[r2SCAN+rVV10] Ag3SnGe3SiP6 (space group I222), (112) surface plane (remark: may be polar): surface energy σ = 1.0 J m-2
[r²SCAN] Sr2FeRuO6 (space group P1), (1-10) surface (remark: may be polar): surface energy σ = 1.3 J m-2